Simulation summary

SrIrZnCd [Cm, #8] by BEEF-vdW -> unit cell volume (Z = 2) 202.9 Å³